Computed values

formula  space group  functional  result
Fe2W2O9  Cmc21  r2SCAN+U  spin-spiral energy gain over the lowest collinear state 11.0 meV per magnetic atom; angular deviation δθ from collinearity for the nearest twisted spin pair in the magnetic spiral 76 degrees
Sc3Mn2Si3  Cmcm  r2SCAN  spin-spiral energy gain over the lowest collinear state 0.0 meV per magnetic atom; spin-spiral rotation angle per unit length 0 ° per nm; angular deviation δθ from collinearity for the nearest twisted spin pair in the magnetic spiral 0.00 degrees
FeCoIr2  I-4m2  r2SCAN  spin-spiral energy gain over the lowest collinear state 0.0 meV per magnetic atom; spin-spiral rotation angle per unit length 0 ° per nm; angular deviation δθ from collinearity for the nearest twisted spin pair in the magnetic spiral 0.00 degrees; fractional lowering of the spin-twist energy by competing exchange 60 %
CoNi4AsTe2  R-3m  r2SCAN  spin-spiral energy gain over the lowest collinear state 0.0 meV per magnetic atom; spin-spiral rotation angle per unit length 0 ° per nm; angular deviation δθ from collinearity for the nearest twisted spin pair in the magnetic spiral 0.00 degrees